First-principles data

Task: estimate the PBE result for HfZr$_2$Ge$_2$O$_{10}$ [R$\bar{3}$m].
Answer: unit cell volume (hexagonal axes, 45 atoms) 470.8 Å³

Task: estimate the PBEsol result for Ta$_3$Mo [Immm].
Answer: unit cell volume 136.0 Å³ and number of atoms in the cell 8

Q: What does r2SCAN+D3(BJ) give for monoclinic VPtSe3Te [Cm, No. 8]?
A: The unit cell volume is 265.9 Å³ and the number of formula units Z is 2.

Task: estimate the PBEsol result for PuCu$_2$Si$_2$ [I4/mmm] (remark: not the ground state).
Answer: unit cell volume (Z = 2) 153.3 Å³ and volume per atom 15.33 Å³

Q: What does revPBE+D3 give for brannerite-type MgV$_2$O$_6$?
A: The unit cell volume (18 atoms) is 203.2 Å³.

Task: estimate the r2SCAN+rVV10 result for Pb$_3$InTe$_4$ [Pm$\bar{3}$m].
Answer: unit cell volume (8 atoms) 266.2 Å³

Task: estimate the PBEsol result for TaFeNi2 [P4/mmm].
Answer: unit cell volume 47.37 Å³ and number of formula units Z 1

Task: estimate the PBEsol result for PdPt2Al [P4/mmm].
Answer: unit cell volume 57.66 Å³ and number of atoms in the cell 4

Task: estimate the PW91 result for ZnO [P42/mnm].
Answer: unit cell volume (8 atoms) 102.6 Å³

Q: What does MACE-MPA-0 (machine-learned potential) give for CuGaSn$_2$O$_6$ [R3]?
A: The unit cell volume (hexagonal axes, Z = 3) is 352.7 Å³.

Q: What does r2SCAN-L give for Ag$_4$Au$_5$Cu$_6$ [R3]?
A: The unit cell volume (hexagonal axes, 45 atoms) is 758.6 Å³.

Task: estimate the PBE result for Hf$_3$Ti$_3$NiAl$_2$ [Amm2].
Answer: unit cell volume (Z = 2) 326.6 Å³ and volume per atom 18.14 Å³